Computed values

* BaHg2PAs (P4mm): PBEsol unit cell volume (Z = 1) 146.4 Å³
* ScYO3 (R3c): LDA unit cell volume (hexagonal axes, 30 atoms) 369.7 Å³
* LiGaTeO5 (P-1): r2SCAN unit cell volume (Z = 2) 186.1 Å³, volume per atom 11.63 Å³
* Ba5Ta4S15 (C2/c): r2SCAN unit cell volume (96 atoms) 2386 Å³
* Ti2MoGe2 (C2/m): HSE06 unit cell volume (Z = 2) 161.3 Å³
* In6PN4Sb (P3m1): r2SCAN unit cell volume 239.4 Å³, number of atoms in the cell 12, volume per atom 19.95 Å³
* Mo3Ir2Ni (P-6m2): r2SCAN unit cell volume (6 atoms) 85.64 Å³
* LuCd4O(BO3)3 (Cm): SCAN unit cell volume (36 atoms) 420.5 Å³